PBEsol predicts that CuAu-ordered GaAlN2 [P-4m2] has a unit cell volume of 43.72 Å³ and a number of formula units Z of 1.
PBEsol gives Pt2La4SiGe5 [Fmm2] a conventional cell volume of 1070 Å³ and a number of formula units Z of 4.
r2SCAN predicts that ordered Ba0.8Ca0.2TiO3 [P4/mmm] has a unit cell volume (25 atoms) of 312.0 Å³.
PET-MAD-S 1.6 (machine-learned potential) predicts that Pb2SSe [Pmm2] has a cell volume V of 113.3 Å³ and a number of formula units Z of 1.
PBE predicts that fcc elemental ruthenium has a cell volume (4 atoms) of 55.32 Å³ and a volume per atom of 13.83 Å³.
PET-OMat-S (machine-learned potential) predicts that LaAl2N3 [P-3m1] has a unit-cell volume of 68.30 Å³ and a number of formula units Z of 1.
r2SCAN gives YRu4Pb6 [I-42m] a unit cell volume of 500.8 Å³, a number of atoms in the cell of 22 and a volume per atom of 22.77 Å³.
MS2 gives sodium hydride [Fm-3m] a cell volume (Z = 4) of 108.4 Å³.
HISS gives SnSi4Ge2C [Cm] a volume of the unit cell of 302.2 Å³ and a number of formula units Z of 2.
MACE-MPA-0 (machine-learned potential) gives Pt3Ta [Fm-3m] a unit cell volume (16 atoms) of 260.9 Å³ and a volume per atom of 16.31 Å³.
r2SCAN+rVV10 gives Fr4TlIBr4 [Cm] a unit cell volume of 805.0 Å³ and a number of atoms in the cell of 20.
r2SCAN gives TiTa2Mo3 [Cmm2] a unit cell volume of 198.5 Å³ and a number of atoms in the cell of 12.
r2SCAN gives Cd2SeS [I-42d] a volume of the unit cell of 432.0 Å³ and a number of formula units Z of 4.
HSE06+D3(BJ) predicts that SnSHCl [R3m] has a cell volume V (hexagonal axes) of 203.3 Å³, a number of atoms in the cell of 12 and a volume per atom of 16.95 Å³.
PET-OMat-S (machine-learned potential) gives Ir6GeAs [R-3m] a conventional cell volume (hexagonal axes, 24 atoms) of 366.4 Å³ and a volume per atom of 15.27 Å³.
r2SCAN gives TaNiSi [P-6m2] a volume of the conventional unit cell (Z = 1) of 40.28 Å³ and a volume per atom of 13.43 Å³.
PET-OMat-S (machine-learned potential) gives β-niobium subnitride [P-31m] a unit cell volume (Z = 3) of 124.2 Å³.
r2SCAN+rVV10 gives InAsSe [Pnma] a volume of the conventional unit cell of 321.2 Å³ and a number of formula units Z of 4.
PBEsol predicts that CoPdSi [Amm2] has a conventional cell volume of 226.1 Å³ and a number of atoms in the cell of 18.
r2SCAN predicts that Zr6C [P-31m] has a conventional cell volume (7 atoms) of 148.9 Å³.
r2SCAN predicts that NiAuSn [P63/mmc] has a volume of the conventional unit cell of 102.5 Å³ and a number of atoms in the cell of 6.
r2SCAN+rVV10 gives LiTlBaMgCrO12P2 [P-3] a cell volume V of 469.7 Å³ and a number of atoms in the cell of 38.
r2SCAN+rVV10 gives In2Cs3P3 [P21/m] a cell volume V of 527.4 Å³, a number of atoms in the cell of 16 and a volume per atom of 32.96 Å³.
PBE+D3(BJ) predicts that orthorhombic Ag2SO4 [Fddd] has a unit cell volume (Z = 8) of 773.6 Å³.
HSE06 gives CdAu3Y4 [P4/mmm] a volume of the unit cell (Z = 1) of 191.5 Å³.
revPBE+D3 gives rock salt barium monoselenide a unit-cell volume of 283.9 Å³ and a number of formula units Z of 4.
HSE06 gives ordered FrNa0.25Li0.75Te [I-42m] a unit cell volume of 910.4 Å³, a number of atoms in the cell of 24 and a volume per atom of 37.93 Å³.
r2SCAN+rVV10 predicts that bismuth iron oxide [P4mm] has a unit-cell volume of 64.85 Å³ and a number of formula units Z of 1.
MACE-MPA-0 (machine-learned potential) predicts that Hf3SiO8 [Cmmm] has a unit cell volume of 274.5 Å³ and a number of formula units Z of 2.
r2SCAN predicts that ZnMg2As2 [P21/m] has a cell volume V of 203.9 Å³ and a number of atoms in the cell of 10.
rev-vdW-DF2 predicts that Al2CS [R-3m] has a unit cell volume (hexagonal axes, Z = 6) of 371.5 Å³ and a volume per atom of 15.48 Å³.
r2SCAN+U predicts that PdFeKF6 [Pnma] has a conventional cell volume of 544.3 Å³, a number of formula units Z of 4 and a volume per atom of 15.12 Å³.